Computed values

With r2SCAN, we obtain for the Mg-Ni-Pd compound Mg4NiPd3 (space group R-3m, #166) a unit cell volume (hexagonal axes) of 365.5 Å³ and a number of atoms in the cell of 24.

With BEEF-vdW, we obtain for rhombohedral lanthanum orthoferrite (remark: doubtful) a volume of the conventional unit cell (hexagonal axes) of 360.6 Å³ and a number of formula units Z of 6.

With rev-vdW-DF2, we obtain for SiAsH6F (space group R3m, #160) a cell volume V (hexagonal axes, Z = 3) of 412.3 Å³.

Calculations on Ge3C (space group P3m1, #156) with GFN1-xTB (tight binding) yield a unit cell volume (8 atoms) of 155.4 Å³.

With r2SCAN, we obtain for copper rhodium sulfide (CuRhS4) (space group P21/c, #14) a unit cell volume (Z = 2) of 190.6 Å³ and a volume per atom of 15.88 Å³.

Calculations on the Ta-Nb compound TaNb4 (space group R-3m, #166) with PBEsol yield a cell volume (hexagonal axes) of 263.2 Å³, a number of formula units Z of 3 and a volume per atom of 17.55 Å³.

With r2SCAN, we obtain for Sc4GeSe2S (space group P2/m, #10) a volume of the unit cell of 159.5 Å³ and a number of atoms in the cell of 8.

With PET-OMat-S (machine-learned potential), we obtain for Co8Al3C (space group P422) a cell volume V (Z = 1) of 136.5 Å³.

Calculations on SrAg4PBi (space group R3m, #160) with SevenNet-0 (machine-learned potential) yield a volume of the unit cell (hexagonal axes) of 483.9 Å³ and a number of atoms in the cell of 21.

Calculations on ordered GeS0.2Se0.8 (space group Immm, #71) with r2SCAN yield a volume of the conventional unit cell of 432.8 Å³ and a number of atoms in the cell of 20.

Calculations on BaZn2As2 (space group P4/mmm) with rSCAN yield a unit cell volume (Z = 1) of 113.0 Å³.

With r2SCAN, we obtain for Mn3Pd12Ag (space group P4/mmm) a unit cell volume of 240.2 Å³ and a number of formula units Z of 1.

Calculations on post-perovskite calcium iridate with HSE06 yield a unit cell volume of 225.3 Å³ and a number of atoms in the cell of 20.

Calculations on Ba2Be3O5 (space group P-3c1) with r2SCAN yield a unit cell volume (Z = 2) of 274.2 Å³ and a volume per atom of 13.71 Å³.

With r²SCAN+D3(BJ)-ATM, we obtain for 3R-niobium diselenide (space group R3m, #160) a unit cell volume (hexagonal axes) of 201.0 Å³ and a number of formula units Z of 3.

Calculations on barium strontium zinc oxide (BaSr2Zn3O6) (space group C2, #5) with rigid-ion Morse (force field) yield a cell volume V (Z = 2) of 381.2 Å³.

With HISS, we obtain for Pb5SSe2Te2 (space group R3m, #160) a cell volume (hexagonal axes) of 914.7 Å³ and a number of formula units Z of 3.

With r2SCAN, we obtain for gallium titanium nitride (GaTi3N4) (space group P3m1, #156) a volume of the conventional unit cell (Z = 10) of 793.6 Å³.

With SevenNet-l3i5 (machine-learned potential), we obtain for ZrTiO4 (space group P-4m2) a conventional cell volume of 65.60 Å³ and a number of atoms in the cell of 6.

With PBEsol, we obtain for lanthanum gold silicide (LaAuSi) (space group P63mc, #186) a volume of the conventional unit cell of 135.5 Å³ and a number of atoms in the cell of 6.

With r2SCAN, we obtain for lanthanum copper silicide (LaCu2Si2) (space group I4/mmm, #139) a unit-cell volume (10 atoms) of 170.3 Å³.

Calculations on ordered Ga0.6Al0.4Sb (space group Imm2, #44) with PET-OMAD-S (machine-learned potential) yield a cell volume (20 atoms) of 575.3 Å³ and a volume per atom of 28.77 Å³.

Calculations on NbRu2RhAl2 (space group P4mm) with revTPSS yield a unit cell volume (Z = 1) of 84.79 Å³ and a volume per atom of 14.13 Å³.

With r2SCAN, we obtain for copper mercury aluminum selenide (CuHg2AlSe4) (space group Cm, #8) a unit-cell volume of 406.3 Å³ and a number of formula units Z of 2.

With PBEsol, we obtain for the Rh-Al compound RhAl3 (space group Pm-3m, #221) a unit cell volume of 56.78 Å³ and a number of atoms in the cell of 4.

With r2SCAN, we obtain for scandium hafnium niobium oxide (Sc6HfNb5O24) (space group P-1, #2) a volume of the conventional unit cell of 846.0 Å³ and a number of atoms in the cell of 72.

With HSE06, we obtain for bismuth indium sulfide (Bi3In5S12) (space group P-1, #2) a volume of the unit cell (Z = 2) of 936.4 Å³ and a volume per atom of 23.41 Å³.

With r2SCAN, we obtain for the Nb-Ru-Mo compound Nb4Ru2Mo3 (space group P-3m1, #164) a unit cell volume of 145.5 Å³ and a number of formula units Z of 1.

With PBE, we obtain for Bi2BrCl5 (space group P1) a unit cell volume of 332.2 Å³ and a number of formula units Z of 1.

With PBEsol, we obtain for Ba4Cd2BiAsSb2 (space group Pm, #6) a unit cell volume of 352.3 Å³ and a number of atoms in the cell of 10.

Calculations on ordered Ge0.5Si0.5Se2 (space group P-42m, #111) with r²SCAN+rVV10 yield a unit-cell volume of 152.6 Å³ and a number of atoms in the cell of 6.

With PBE, we obtain for Li5SbO5 (space group C2/m, #12) a volume of the unit cell (22 atoms) of 228.1 Å³ and a volume per atom of 10.37 Å³.